Computed values

Q: What does PBEsol+DMFT give for cubic FeCo₇ [Fm3̄m] (-1% biaxial strain in the (001) plane)?
A: The Sommerfeld coefficient γ is 96.00 mJ/(mol K²).

Task: estimate the r2SCAN result for monoclinic LaAg₂IrO₆ [P2₁/c].
Answer: E_above_hull 89 meV per atom, cohesive energy 4.62 eV/atom, Fermi-level density of states 0.40 per eV per atom, band-structure Sommerfeld coefficient γ_band 9.5 mJ/(mol K²), theoretical density 7.92 g/cm³ and DFT+SOC formation energy -1.249 eV/atom

Q: What does r2SCAN give for monoclinic Ca₈RhIn₂ [C2/m]?
A: The E_above_hull is 42 meV per atom, the cohesive energy is 2.79 eV/atom, the Fermi-level density of states is 0.82 per eV per atom, the band-structure Sommerfeld coefficient γ_band is 21.3 mJ/(mol K²) and the theoretical density is 3.15 g/cm³.

Q: What does r2SCAN+U give for orthorhombic BaNiF₅ [P2₁2₁2₁]?
A: The entropy of lattice vibrations at 50 K is 16.1 J/(mol K), the entropy of lattice vibrations at 100 K is 52.5 J/(mol K), the entropy of lattice vibrations at 200 K is 123.2 J/(mol K), the entropy of lattice vibrations at 298 K is 177.8 J/(mol K), the entropy of lattice vibrations at 600 K is 289.1 J/(mol K) and the entropy of lattice vibrations at 1000 K is 375.2 J/(mol K).

Q: What does r2SCAN give for rutile zinc fluoride (ZnF2)?
A: The entropy of lattice vibrations at 50 K is 4.8 J/(mol K), the entropy of lattice vibrations at 100 K is 19.5 J/(mol K), the entropy of lattice vibrations at 200 K is 50.4 J/(mol K), the entropy of lattice vibrations at 298 K is 74.4 J/(mol K), the entropy of lattice vibrations at 600 K is 123.0 J/(mol K) and the entropy of lattice vibrations at 1000 K is 160.2 J/(mol K).
Experimentally, it has a standard entropy of 73.68 J/(mol K) (298 K).

Task: estimate the r2SCAN result for MnCu4Zn7 [P-1].
Answer: E_above_hull 55 meV per atom, cohesive energy 2.49 eV/atom, Fermi-level density of states 0.27 per eV per atom, band-structure Sommerfeld coefficient γ_band 7.6 mJ/(mol K²) and theoretical density 8.15 g/cm³

Task: estimate the r2SCAN result for monoclinic Sc₄Zr₂Ge₃C₃ [C2/c].
Answer: E_above_hull 66 meV per atom, cohesive energy 5.99 eV/atom, Fermi-level density of states 0.36 per eV per atom, band-structure Sommerfeld coefficient γ_band 10.1 mJ/(mol K²) and theoretical density 5.10 g/cm³

Task: estimate the r2SCAN+U result for trigonal Ba₃YFe₂O₉ [P3̄m1].
Answer: E_above_hull 50 meV per atom, Fermi-level density of states 0.16 per eV per atom, band-structure Sommerfeld coefficient γ_band 5.7 mJ/(mol K²) and theoretical density 6.21 g/cm³